First-principles data

rhombohedral LuInC3N6 (R3) by r²SCAN+SOC => mean atomic volume 14.6 Å³/atom
C$_{7}$H$_{10}$N$_{2}$ (P2$_{1}$/c), missing carbon atom (V$_\text{C}$), Wyckoff position 4e at (0.24, 0.66, 0.52) by r²SCAN+rVV10 with HSE06 band edges (remark: further charges may be stable; From another starting structure this defect rearranged the whole cell, so a lower form exists, its energies are upper limits, and its levels may be wrong) => zero-phonon transition energy for electron capture by the q = +1 defect 3.95 eV, d$_{FC}$ (electron capture, initial charge state +1) 0.79 eV, E$_{em}$ (radiative e⁻ capture, initial charge +1) 3.16 eV, luminescence band width at 300 K for capture of an electron by the defect with charge +1 0.74 eV
Si(111)/Ni$_{2}$Si interface, with interfacial As by DFT-r2SCAN => interfacial energy 0.60 J/m²
FrYCdS$_{3}$ (Cmcm) by r²SCAN+rVV10 shifted to the HSE06 gap => refractive index in the long-wavelength limit 2.19, high-frequency dielectric constant 4.79, index of refraction n for 589 nm light 2.28, birefringence in the long-wavelength limit 0.099, Δn(589 nm) 0.121, Abbe no. 17